Calculated properties

Ce1 K3 O9 Pa2 (space group P3̄m1) | r²SCAN | volume per atom: 17 Å³/atom
La2 Li1 P3 Rh4 (space group P4̄m2) | r²SCAN | P 3p orbital occupancy per atom: 3.6 | barycentre of the filled part of the P 3p band referenced to the Fermi energy: -4.49 eV
Ba1 Ni1 O4 Sr2 (space group C2/c), under 5 GPa pressure | HSE06 | a-axis length: 11.29 Å | lattice parameter b: 7.536 Å | c: 6.622 Å | mass density: 5.778 g cm⁻³ | average nearest-neighbor distance ⟨dNN⟩: 2.183 Å | shortest center-to-vertex distance in the Sr coordination polyhedron: 2.539 Å
B1 Bi1 Cr1 O5 (space group C2/c) | r²SCAN+U | site-resolved magnetic moment (Cr): 1.84 μ_B
kyanite (Al₂SiO₅), B incorporated on the Si sublattice, Wyckoff position 2i (0.21, 0.7, 0.07), at the chemical potential limit that most favours the defect | r²SCAN with HSE06 band edges (remark: further charges may be stable) | charge-state 0 formation energy (EF at the VB maximum): 1.97 eV | charge-state -1 formation energy (EF at the VB maximum): 4.35 eV
Ba3Fe2RhO9 (space group P63mc), at 600 K | r²SCAN+U | force from third-order IFCs as % of that from second-order IFCs at classical thermal displacements: 25 | percentage of the inverse lifetime of heat-carrying phonons due to four-phonon collisions: 12 | percentage of lattice thermal conductivity from wave-like tunnelling: 31
CaSi(PO4)2 (space group P-3) | r²SCAN | m*_DOS (electrons): 0.51 mₑ | conduction-band effective DOS at 300 K: 9.1e+18 cm^-3 | energy distance from the lowest conduction band to the next: 0.49 eV | hole effective mass mh*: 2.8 mₑ | effective hole mass for density of states calculations: 6.3 mₑ | valence band effective density of states Nv at 300 K: 3.9e+20 cm^-3
Bi2 Hf1 Ni1 O6 (space group P2₁/c) | r²SCAN+U | me* (16° from c*): 0.91 mₑ | electron effective mass along [010]: 0.99 mₑ | effective electron mass at 16° to the a direction: 1.3 mₑ
Cu2 Fe5 O24 P6 (space group P1̄) | HSE06 | maximum absolute site-projected moment within Fe spheres: 4.01 μ_B | maximum absolute site-projected moment within Cu spheres: 0.78 μ_B | maximum absolute site-projected moment within O spheres: 0.12 μ_B
body-centered cubic V, -1.5% [111] uniaxial strain | PBEsol | ρ(300 K): 25 μΩ cm; vs observed: unstrained V (bcc, Im-3m): resistivity 19.6 μΩ cm (293 K)
Ga1 In1 O4 Zn1 (space group P2/m), H in an interstitial position adjacent to an In monovacancy, chemically ordered alloy | HSE06 (remark: v_In–H_i(+2) can rearrange into a lower defect; the host may rearrange around v_In–H_i(+2); the host may rearrange around v_In(0)) | association energy (isolated defects minus complex) for V_In (q = 0) + Hᵢ (q = +1) + h⁺ → (V_In-Hᵢ) (q = +2): 1.79 eV
Bi3 In3 La2 (space group Pmmm) | r²SCAN+rVV10 | La 5d orbital occupancy per atom: 2.3 | barycentre of the filled part of the La 5d band referenced to the Fermi energy: -2.66 eV | La 4f orbital occupancy per atom: 0.2 | barycentre of the filled part of the La 4f band referenced to the Fermi energy: -1.22 eV | In 5s orbital occupancy per atom: 1.3 | barycentre of the filled part of the In 5s band referenced to the Fermi energy: -5.11 eV